Computed values

## Ti2Nb4N3Cl6 [C2/m]
r²SCAN+D4, harmonic results
lowest optical phonon at Γ (negative if imaginary) by r2SCAN: 129 cm⁻¹
highest phonon at Γ without the LO shift by r2SCAN: 625 cm⁻¹
lowest phonon among the waves that double the cell (negative if imaginary) by r2SCAN: -58 cm⁻¹
most imaginary phonon (negative, or 0 if there is none) by r2SCAN: -58 cm⁻¹
top of the phonon spectrum by r2SCAN: 625 cm⁻¹

## kesterite Ag2ZnGeS4 [I-4]
the study of doping limits (r²SCAN, against HSE06's band edges) results
n-type doping limit below the conduction-band bottom: 0.56 eV
p-type doping limit above the valence-band top: 0.22 eV
lower doping limit: 0.22 eV

## Hf2N2Se [P63/mmc], (0001)-plane biaxial strain: -0.75%
HSE06 results
remark: without LO-TO splitting
top optical phonon: 652 cm-1

## La2TeS2 [P-3m1], p-type carriers
r²SCAN + spin-orbit coupling results
Seebeck coefficient at 600 K (doping 1e+18 per cm³): 622 μV/K
Seebeck coefficient at 600 K (doping 1e+19 per cm³): 426 μV/K
Seebeck coefficient at 600 K (doping 1e+20 per cm³): 248 μV/K
Seebeck coefficient at 600 K (doping 1e+21 per cm³): 118 μV/K

## Ga2Te3 (digallium tritelluride) [I-42d]
r²SCAN+rVV10 results
remark: with most of the surface rearranged
mean surface energy of the equilibrium shape: 0.45 J/m²
share of the equilibrium shape on its main form of face: 52 %
flatness of the equilibrium shape: 1
elongation of the equilibrium shape: 1.09
sphericity of the equilibrium shape: 0.92
formation energy of a 5 nm particle: -0.257 eV per atom

## Ba2Al7Ge [P-4m2]
r2SCAN results
volume: 23.6 Å³/atom

## CoSF [P2/m]
r²SCAN and HSE06 results
highest polar longitudinal frequency: 388 cm-1

## SrLaSbTe [R3m], nitrogen at the tellurium position, at the chemical potential limit most favorable to the defect
r²SCAN+rVV10 with HSE06 band edges results
formation energy with Fermi level at valence band top (charge 0): 1.89 eV
formation energy with Fermi level at valence band top (charge -1): 1.92 eV

## AcIBrF [R3m]
r²SCAN+rVV10 results
volume: 31.2 Å³/atom

## amorphous Si84Ba6Al5B5 oxynitride with 41% N
r²SCAN+rVV10 results
remark: a learned potential made the glass
harmonic heat capacity (500 K): 0.871 J/(g K)
harmonic heat capacity (600 K): 0.931 J/(g K)

## NiInZrSe3 [P21/m]
r2SCAN results
electrons per atom (filled shells, Se 4p): 4.6
band centre from the Fermi level (filled shells, Se 4p): -3.55 eV

## beta-copper(II) pyrovanadate [C2/c], V 2p core level, reference: vanadium, in space group 229
r2SCAN results
binding energy from the valence band top: 514.52 eV
binding energy shift: 2.42 eV
initial state part of the shift: 0.93 eV
screening part of the shift: 1.49 eV